DFT results

[HSE] ScZr2N3 (C2/m): DOS near E_F (about ±0.4 eV) = 0.227 states/eV per atom